At the r2SCAN level, Nb3AlB8 (space group P6/mmm) shows an energy above hull (E_hull) of 43 meV/atom, a cohesive energy (E_coh) of 6.61 eV atom⁻¹, a total DOS at the Fermi energy of 0.27 per eV per atom, a bare linear specific-heat coefficient γ_b of 7.6 mJ/(mol K²) and a density of 5.97 g/cm3.
At the r2SCAN level, NiCu6 (space group R-3m) shows an energy above hull (E_hull) of 50 meV/atom, a cohesive energy (E_coh) of 3.95 eV atom⁻¹, a total DOS at the Fermi energy of 0.36 per eV per atom, a bare linear specific-heat coefficient γ_b of 5.95 mJ/(mol K²) and a density of 9.24 g/cm3.
According to r2SCAN, Mg2Pd4Pt2B (space group I4/mmm) has an energy above hull (E_hull) of 0.0 meV/atom, a cohesive energy (E_coh) of 4.80 eV atom⁻¹, a total DOS at the Fermi energy of 0.36 per eV per atom, a bare linear specific-heat coefficient γ_b of 7.56 mJ/(mol K²), a density of 11.09 g/cm3 and a formation energy per atom including spin-orbit coupling of -0.635 eV atom⁻¹.
At the r2SCAN level, Cu2GeSeS2 (space group Imm2) shows an energy above hull (E_hull) of 2 meV/atom, a cohesive energy (E_coh) of 3.73 eV atom⁻¹, a total DOS at the Fermi energy of 0.015 per eV per atom, a bare linear specific-heat coefficient γ_b of 0.18 mJ/(mol K²) and a density of 4.91 g/cm3.